First-principles data

MoPtTi₃ (Cmcm) was studied in r²SCAN, where its cell volume equals 311.6 Å³ and its number of formula units Z equals 4.